K2Zn(NH2)4 (P2_1/c) | r2SCAN | electronic band gap at the r2SCAN level without SOC 2.75 eV